First-principles data

[EAM (force field)] Ag2Al3 (I4/mmm): unit cell volume (Z = 2) = 166.8 Å³
[r²SCAN] LiCuSc2S4 (I-42m): unit cell volume (16 atoms) = 347.9 Å³, volume per atom = 21.74 Å³
[r²SCAN] La3NdNi2Ti2O12 (P-1): unit-cell volume (40 atoms) = 482.8 Å³
[GGA-PBE] Pd2PtNi3Ge2Si (Pm): unit cell volume = 124.7 Å³, number of atoms in the cell = 9
[r²SCAN] Nb7Ni6 μ phase: unit-cell volume (hexagonal axes) = 557.4 Å³, number of formula units Z = 3, volume per atom = 14.29 Å³
[r²SCAN] LuRbO2 (R-3m): cell volume (hexagonal axes, Z = 3) = 223.5 Å³
[r²SCAN] MgZnAl4 (Pmmm): cell volume V = 100.5 Å³, number of formula units Z = 1, volume per atom = 16.75 Å³
[HSE06+D3] Sn5O6 (P21/c): conventional cell volume = 363.9 Å³, number of atoms in the cell = 22
[GGA-PBEsol] Ti3Mo (P4/nmm): unit cell volume (8 atoms) = 128.8 Å³
[GGA-PBE] V3Cr2C4 (Cmcm): volume of the unit cell (Z = 4) = 330.8 Å³
[GGA-PBEsol] K2FeFCl4 (P4/mmm) (remark: not the ground state): volume of the unit cell (8 atoms) = 199.9 Å³
[EAM (force field)] TaMo3Au2 (Amm2) (remark: doubtful: it relaxed to a cell whose proportions differ from the given one's by over 8%): unit-cell volume (Z = 2) = 201.3 Å³
[GGA-PBEsol] Y2ScCu3O6 (C2/m) (remark: doubtful: it relaxed to a cell whose proportions differ from the given one's by over 8%): conventional cell volume (24 atoms) = 340.2 Å³
[r2SCAN+SOC] cubic PbHfO3: unit cell volume = 69.46 Å³, number of formula units Z = 1
[SevenNet-0 (machine-learned potential)] Ga3InO6 (Cm): cell volume V = 236.5 Å³, number of formula units Z = 2
[r²SCAN] Ca2OsH7 (Fmm2): conventional cell volume = 414.8 Å³, number of atoms in the cell = 40
[r2SCAN+U+rVV10] LaMnO3 (Pnma): unit cell volume (Z = 4) = 240.0 Å³
[GGA-PBEsol] C14 ZrMn2: unit cell volume = 165.4 Å³, number of atoms in the cell = 12, volume per atom = 13.78 Å³
[r2SCAN+rVV10] Ge2TaSe4 (P1): volume of the conventional unit cell = 957.2 Å³, number of atoms in the cell = 42
[r²SCAN] ScTiNbB6 (P-6m2): unit cell volume (Z = 1) = 82.44 Å³, volume per atom = 9.160 Å³
[GGA-PBE] BaLaCuS3 (Cmcm): conventional cell volume (24 atoms) = 610.3 Å³, volume per atom = 25.43 Å³
[GGA-PBEsol] Cs2BrCl (Fm-3m): volume of the conventional unit cell = 574.1 Å³, number of atoms in the cell = 16
[GGA-PBEsol] SnHg2STe2 (P3m1): volume of the unit cell (Z = 1) = 189.7 Å³
[rigid-ion Morse (force field)] Mg2Zn3O5 (Imm2): volume of the conventional unit cell = 236.8 Å³, number of atoms in the cell = 20, volume per atom = 11.84 Å³